Compound & Symmetry & Method & Cell volume [Å³] & Number of atoms in the cell & Volume per atom [Å³] \\
\hline
AgPd3S4 & Pm-3n & r2SCAN+rVV10 & 284.0 & 16 & 17.75 \\